## BiInO4 (space group P2/c, No. 13)
HSE results
calculated E_g (direct): 1.129 eV

## ordered In0.5Ga0.5P (space group P3m1, No. 156), -0.75% biaxial strain in the (0001) plane
GGA-PBEsol results
calculated E_g (direct): 0.641 eV
measured: unstrained In0.5Ga0.5P (alloy, F-43m): band gap = 1.98 eV

## Bi2SiN2O2 (space group P-3m1), on the lattice of Bi2CN2O2
HSEsol results
calculated E_g (direct): 1.562 eV
optical transition energy (median): 5.495 eV

## GaTeSiAs, sheet, two layers, parallel, Te over Si
HSE06+D3 results
calculated E_g (direct): 1.515 eV
interlayer binding energy of the bilayer: 0.209 J/m²